Calculated properties

r2SCAN meta-GGA run on MoPt₇ [P6̄m2] finished: crystallographic density Dx = 19.82 g/cc, mean nearest-neighbour (NN) spacing = 2.745 angstrom, cell parameter a = 5.531 angstrom, cell length c = 4.621 angstrom, mean bond length between the Pt site and its 12 nearest neighbours = 2.788 angstrom
r²SCAN+rVV10 run on CsLiRuCl₆ [P312] finished: n-type DOS effective mass = 7.6 m_e, electron effective density of states (Nc) at 300 K = 5.2e+20 cm^-3, energy distance to the next-lowest conduction band with the same spin orientation = 0.04 eV, spin splitting between the conduction band edges = 1.49 eV, hole effective mass mh* = 11 m_e, hole DOS effective mass = 7.0 m_e
r²SCAN+rVV10 run on amorphous GeSeS (atomic ratio Ge:Se:S = 25:8:67) (remark: a learned potential made the glass; this method failed its lab check; its conductivities tend to be low) finished: AF thermal conductivity at 300 K = 0.166 W m⁻¹ K⁻¹, thermal diffusivity D at T = 300 K = 0.130 mm²/s
HSE06 hybrid DFT run on FrCoAmS₃ [Cmcm] finished: calculated band gap = 0.71 eV
r2SCAN meta-GGA run on La15Y4In [P4/mmm] finished: atomic volume = 36.2 Å3/atom
r2SCAN meta-GGA run on OsB₂/AlN(101̄0) stack finished: areal energy density of the interface = 2.64 J/m^2
ωB97X run on AgSnBr₃ [P1] finished: calculated direct band gap = 7.749 eV
optB88-vdW run on L12 Pt₃Pb [Pm3̄m] (remark: without LO-TO splitting) finished: highest-frequency Γ mode without LO–TO splitting = 144 cm⁻¹